monoclinic Al₃InPt₂Sc₂ (Cm) / r²SCAN / L*: 78 / a* (CIELAB colour): 1 / CIE 1976 b* coordinate: 5 / CIE 1976 a,b chroma: 5
Fe2RhAl3 (P4/mmm) / r²SCAN / L*: 76 / a* (CIELAB colour): -1 / CIE 1976 b* coordinate: 5 / CIE 1976 a,b chroma: 5